Computed values

| formula | symmetry | theory | result |
|---|---|---|---|
| BiRbS2 | R-3m | PBEsol | D_calc 5.309 g/cm^3; avg. NN distance r_NN 2.951 Å; cell length a 4.122 Å; c-axis lattice parameter 22.87 Å; average nearest-neighbor distance at the 6-coordinate Bi site 2.842 Å |
| HgCuNa2F7 | Imma | r2SCAN | D_calc 5.06 g/cm^3; E_hull (compound itself excluded from the hull) -7 meV/atom; cohesion energy 3.33 eV per atom |
| NbCuS2 | P63mc | r2SCAN | D_calc 5.60 g/cm^3; E_hull (compound itself excluded from the hull) 29 meV/atom; cohesion energy 5.03 eV per atom |
| Ti2CaNa2O5 | C2/m | r2SCAN | D_calc 3.86 g/cm^3; E_hull (compound itself excluded from the hull) 36 meV/atom; cohesion energy 5.55 eV per atom |
| FeCoP2 | Pmc21 | r2SCAN | D_calc 6.51 g/cm^3; cohesion energy 4.50 eV per atom |
| OsWV6 | P4/mmm | r2SCAN | D_calc 10.42 g/cm^3; cohesion energy 5.76 eV per atom; Fermi-level density of states 0.98 per eV per atom |
| RbCrH4 | R3m | r2SCAN | D_calc 2.29 g/cm^3; E_hull (compound itself excluded from the hull) 38 meV/atom; cohesion energy 2.41 eV per atom |
| NiScGe | P63/mmc | r2SCAN | D_calc 6.32 g/cm^3; E_hull (compound itself excluded from the hull) 67 meV/atom; cohesion energy 4.97 eV per atom; Fermi-level density of states 0.44 per eV per atom |
| CaLiSb | Pnma | r²SCAN+rVV10 | D_calc 3.86 g/cm^3; cohesion energy 3.32 eV per atom |
| palmierite-type strontium orthovanadate | - | r2SCAN | D_calc 4.48 g/cm^3; E_hull (compound itself excluded from the hull) -101 meV/atom; cohesion energy 6.01 eV per atom |
| Cu2Sr3As2F2 | R-3m | r2SCAN | D_calc 5.22 g/cm^3; E_hull (compound itself excluded from the hull) 36 meV/atom; cohesion energy 4.30 eV per atom |
| NbInTe2 | P-6m2 | vdW-DF3-opt2 | D_calc 6.69 g/cm^3; E_hull (compound itself excluded from the hull) 58 meV/atom; Fermi-level density of states 0.55 per eV per atom |